Task: estimate the r²SCAN result for Cr3Si-type Ti3Pt.
Answer: unit cell volume (8 atoms) 127.6 Å³